Simulation summary

Mn₃Fe₆Ni₄Pt₂ (P-1, No. 2) | PET-OMat-S (machine-learned potential) | cell volume V 175.6 Å³ | number of formula units Z 1
HfCl (R-3m) | rev-vdW-DF2 | cell volume V (hexagonal axes, 12 atoms) 260.3 Å³